First-principles data

formula	space group	system	method	result
rhombohedral InO8Rh3Sr2	R3m	calculated at 300 K	DFT-r2SCAN	median heat-carrier speed in the most thermally conductive direction 2.1 km s⁻¹; median heat-carrier lifetime in the most thermally conductive direction 2.2 ps
CsGdCdSe3	Cmcm	at 300 K	r²SCAN+rVV10	median vg (heat carriers, lowest-κ direction) 0.81 km s⁻¹; median phonon scattering time for heat-carrying modes in the direction of poorest heat conduction 13 ps
C54 TiGe2	Fddd	at 600 K	DFT-r2SCAN	median heat-carrier speed in the most thermally conductive direction 2.2 km s⁻¹; median heat-carrier lifetime in the most thermally conductive direction 3.8 ps
tetragonal CuI2O2Sr2	I4/mmm	calculated at 600 K	r²SCAN+rVV10	median vg (heat carriers, lowest-κ direction) 1.4 km s⁻¹; median phonon scattering time for heat-carrying modes in the direction of poorest heat conduction 27 ps
tetragonal Bi2ClHoO4	P4/mmm	calculated at 600 K	DFT-r2SCAN	median vg (heat carriers, lowest-κ direction) 1.2 km s⁻¹; median phonon scattering time for heat-carrying modes in the direction of poorest heat conduction 11 ps
α-NaO3V	C2/c	calculated at 300 K	DFT-r2SCAN	median heat-carrier speed in the most thermally conductive direction 2.7 km s⁻¹
trigonal GaSiTe3	P-31m	calculated at 300 K	r²SCAN+rVV10	median heat-carrier speed in the most thermally conductive direction 1.7 km s⁻¹; median heat-carrier lifetime in the most thermally conductive direction 6.7 ps
BaGaAlS4	P4/nbm	at 600 K	r²SCAN+rVV10	median vg (heat carriers, lowest-κ direction) 1.6 km s⁻¹; median phonon scattering time for heat-carrying modes in the direction of poorest heat conduction 8.2 ps